Ba2SrSc2O6 (I4/mmm), temperature: 300 K by DFT-r2SCAN => κ_lat 4.0 W m⁻¹ K⁻¹, isotope-pure lattice thermal conductivity (LTC) 4.1 W m⁻¹ K⁻¹, lattice contribution to the thermal conductivity with 100 nm grains 3.2 W m⁻¹ K⁻¹, thermal diffusivity α (lattice only) 1.9 mm²/s, volumetric specific heat at constant volume 2.18 MJ/(m³ K), heat-capacity-weighted anharmonic linewidth (% of frequency) 2.5
CaSiP2 (P41212), temperature: 300 K by DFT-r2SCAN => κ_lat 2.0 W m⁻¹ K⁻¹, isotope-pure lattice thermal conductivity (LTC) 2.0 W m⁻¹ K⁻¹, lattice contribution to the thermal conductivity with 100 nm grains 1.5 W m⁻¹ K⁻¹, thermal diffusivity α (lattice only) 1.2 mm²/s, volumetric specific heat at constant volume 1.68 MJ/(m³ K), heat-capacity-weighted anharmonic linewidth (% of frequency) 1.5
Mn2AlCr3S8 (R-3m), temperature: 600 K by DFT-r2SCAN => κ_ph ∥ a 7.8 W m⁻¹ K⁻¹, lattice thermal conductivity κ_l in the b direction 7.8 W m⁻¹ K⁻¹, κ_lat (c axis) 7.1 W m⁻¹ K⁻¹
Ba2Cu3O5 (Cmmm), at 600 K by DFT-r2SCAN => κ_lat 2.5 W m⁻¹ K⁻¹, isotope-pure lattice thermal conductivity (LTC) 2.5 W m⁻¹ K⁻¹, lattice contribution to the thermal conductivity with 100 nm grains 2.0 W m⁻¹ K⁻¹, thermal diffusivity α (lattice only) 0.95 mm²/s, volumetric specific heat at constant volume 2.66 MJ/(m³ K), heat-capacity-weighted anharmonic linewidth (% of frequency) 6.5
ordered CdTe0.5S0.5 (P-4m2), temperature: 300 K by r2SCAN+rVV10 => κ_lat 3.8 W m⁻¹ K⁻¹, isotope-pure lattice thermal conductivity (LTC) 3.8 W m⁻¹ K⁻¹, lattice contribution to the thermal conductivity with 100 nm grains 2.1 W m⁻¹ K⁻¹, thermal diffusivity α (lattice only) 2.8 mm²/s, volumetric specific heat at constant volume 1.34 MJ/(m³ K), heat-capacity-weighted anharmonic linewidth (% of frequency) 2.2
Ca2ZnHfS5 (Cmc21), at 300 K by DFT-r2SCAN => κ_lat 1.5 W m⁻¹ K⁻¹, isotope-pure lattice thermal conductivity (LTC) 1.5 W m⁻¹ K⁻¹, lattice contribution to the thermal conductivity with 100 nm grains 1.2 W m⁻¹ K⁻¹, thermal diffusivity α (lattice only) 0.84 mm²/s, volumetric specific heat at constant volume 1.78 MJ/(m³ K), heat-capacity-weighted anharmonic linewidth (% of frequency) 3.7
Sr2H3I (P-3m1), temperature: 300 K by DFT-r2SCAN => κ_ph ∥ a 2.0 W m⁻¹ K⁻¹, lattice thermal conductivity κ_l in the b direction 2.0 W m⁻¹ K⁻¹, κ_lat (c axis) 2.0 W m⁻¹ K⁻¹
A7 phosphorus (R-3m), temperature: 600 K by r2SCAN+rVV10 (remark: metallic, and in good metals electrons carry most of the heat; by r2SCAN, their part is 19 W/(m K) at 300 K; the lattice part leaves out scattering by electrons, so may be too high) => κ_lat 11 W m⁻¹ K⁻¹, isotope-pure lattice thermal conductivity (LTC) 11 W m⁻¹ K⁻¹, lattice contribution to the thermal conductivity with 100 nm grains 9.7 W m⁻¹ K⁻¹, thermal diffusivity α (lattice only) 4.5 mm²/s, volumetric specific heat at constant volume 2.53 MJ/(m³ K), heat-capacity-weighted anharmonic linewidth (% of frequency) 1.9
β-tellurium monoiodide (C2/m), temperature: 600 K by r2SCAN+rVV10 => κ_lat 0.47 W m⁻¹ K⁻¹, isotope-pure lattice thermal conductivity (LTC) 0.48 W m⁻¹ K⁻¹, lattice contribution to the thermal conductivity with 100 nm grains 0.44 W m⁻¹ K⁻¹, thermal diffusivity α (lattice only) 0.45 mm²/s, volumetric specific heat at constant volume 1.06 MJ/(m³ K), heat-capacity-weighted anharmonic linewidth (% of frequency) 7.5
Zn3BeS4 (I-42m), at 600 K by DFT-r2SCAN => κ_ph ∥ a 8.1 W m⁻¹ K⁻¹, lattice thermal conductivity κ_l in the b direction 8.1 W m⁻¹ K⁻¹, κ_lat (c axis) 8.5 W m⁻¹ K⁻¹
CuCd2GaSe4 (I-42m), temperature: 300 K by r2SCAN+rVV10 => κ_lat 3.7 W m⁻¹ K⁻¹, isotope-pure lattice thermal conductivity (LTC) 3.7 W m⁻¹ K⁻¹, lattice contribution to the thermal conductivity with 100 nm grains 1.9 W m⁻¹ K⁻¹, thermal diffusivity α (lattice only) 2.3 mm²/s, volumetric specific heat at constant volume 1.60 MJ/(m³ K), heat-capacity-weighted anharmonic linewidth (% of frequency) 2.9
Al6(BO3)5F3 (P63/m), at 600 K by DFT-r2SCAN => κ_lat 7.1 W m⁻¹ K⁻¹, isotope-pure lattice thermal conductivity (LTC) 7.2 W m⁻¹ K⁻¹, lattice contribution to the thermal conductivity with 100 nm grains 5.7 W m⁻¹ K⁻¹, thermal diffusivity α (lattice only) 1.9 mm²/s, volumetric specific heat at constant volume 3.84 MJ/(m³ K), heat-capacity-weighted anharmonic linewidth (% of frequency) 1.4